MnInSn2Se5 in Cmc21, no. 36
functional: r²SCAN+rVV10
free-carrier plasma frequency: 1.01 eV
root-mean-square Fermi velocity: 2.68 ×10⁵ m/s
product of resistivity and mean free path: 137 ×10⁻¹⁶ Ω m²
smallest principal plasma frequency: 0.36 eV
maximum plasma frequency: 1.30 eV
resistivity–mean free path product along the best axis: 83.9 ×10⁻¹⁶ Ω m²

La5Ru2Pd in I4/mcm, no. 140
functional: r2SCAN
free-carrier plasma frequency: 2.52 eV
root-mean-square Fermi velocity: 3.11 ×10⁵ m/s
product of resistivity and mean free path: 25.7 ×10⁻¹⁶ Ω m²
smallest principal plasma frequency: 2.31 eV
maximum plasma frequency: 2.90 eV
resistivity–mean free path product along the best axis: 19.9 ×10⁻¹⁶ Ω m²

HfTiNb3 in Cmcm, no. 63
functional: r2SCAN
free-carrier plasma frequency: 4.72 eV
root-mean-square Fermi velocity: 3.25 ×10⁵ m/s
product of resistivity and mean free path: 7.74 ×10⁻¹⁶ Ω m²
smallest principal plasma frequency: 3.60 eV
maximum plasma frequency: 5.19 eV
resistivity–mean free path product along the best axis: 6.31 ×10⁻¹⁶ Ω m²

Co3Ni2 in P4/mmm, no. 123
functional: r2SCAN
free-carrier plasma frequency: 6.90 eV
root-mean-square Fermi velocity: 5.50 ×10⁵ m/s
product of resistivity and mean free path: 7.39 ×10⁻¹⁶ Ω m²
smallest principal plasma frequency: 6.57 eV
maximum plasma frequency: 7.05 eV
resistivity–mean free path product along the best axis: 6.29 ×10⁻¹⁶ Ω m²

Hf2TaInC2 in P63/mmc
functional: r2SCAN
free-carrier plasma frequency: 3.71 eV
root-mean-square Fermi velocity: 5.94 ×10⁵ m/s
product of resistivity and mean free path: 22.1 ×10⁻¹⁶ Ω m²
smallest principal plasma frequency: 2.90 eV
maximum plasma frequency: 4.06 eV
resistivity–mean free path product along the best axis: 18.6 ×10⁻¹⁶ Ω m²

LaEuTe2 in R-3m
functional: r²SCAN+rVV10
free-carrier plasma frequency: 3.44 eV
root-mean-square Fermi velocity: 5.64 ×10⁵ m/s
product of resistivity and mean free path: 24.2 ×10⁻¹⁶ Ω m²
smallest principal plasma frequency: 3.15 eV
maximum plasma frequency: 3.58 eV
resistivity–mean free path product along the best axis: 22.8 ×10⁻¹⁶ Ω m²

Ca3Ag4Si4 in Immm, no. 71
functional: r2SCAN
free-carrier plasma frequency: 4.33 eV
root-mean-square Fermi velocity: 5.94 ×10⁵ m/s
product of resistivity and mean free path: 16.4 ×10⁻¹⁶ Ω m²
smallest principal plasma frequency: 4.15 eV
maximum plasma frequency: 4.52 eV
resistivity–mean free path product along the best axis: 15.4 ×10⁻¹⁶ Ω m²

SrMg2Al2 in I4/mmm
functional: r2SCAN
free-carrier plasma frequency: 4.87 eV
root-mean-square Fermi velocity: 6.83 ×10⁵ m/s
product of resistivity and mean free path: 15.0 ×10⁻¹⁶ Ω m²
smallest principal plasma frequency: 4.63 eV
maximum plasma frequency: 5.33 eV
resistivity–mean free path product along the best axis: 12.3 ×10⁻¹⁶ Ω m²

Ga2Sn in Fd-3m, no. 227
functional: r2SCAN
free-carrier plasma frequency: 10.58 eV
root-mean-square Fermi velocity: 14.3 ×10⁵ m/s
product of resistivity and mean free path: 6.47 ×10⁻¹⁶ Ω m²

CrRh4Ga3 in R-3m, no. 166
functional: r2SCAN
free-carrier plasma frequency: 1.89 eV
root-mean-square Fermi velocity: 2.21 ×10⁵ m/s
product of resistivity and mean free path: 34.3 ×10⁻¹⁶ Ω m²
smallest principal plasma frequency: 1.32 eV
maximum plasma frequency: 2.12 eV
resistivity–mean free path product along the best axis: 27.7 ×10⁻¹⁶ Ω m²

HfTa2B6 in P6/mmm, no. 191
functional: r2SCAN
free-carrier plasma frequency: 7.64 eV
root-mean-square Fermi velocity: 9.35 ×10⁵ m/s
product of resistivity and mean free path: 8.08 ×10⁻¹⁶ Ω m²
smallest principal plasma frequency: 7.55 eV
maximum plasma frequency: 7.83 eV
resistivity–mean free path product along the best axis: 7.60 ×10⁻¹⁶ Ω m²

Y3Rh2IrSn3 in P-62m, no. 189
functional: r2SCAN
free-carrier plasma frequency: 3.13 eV
root-mean-square Fermi velocity: 2.77 ×10⁵ m/s
product of resistivity and mean free path: 16.5 ×10⁻¹⁶ Ω m²
smallest principal plasma frequency: 2.92 eV
maximum plasma frequency: 3.50 eV
resistivity–mean free path product along the best axis: 12.4 ×10⁻¹⁶ Ω m²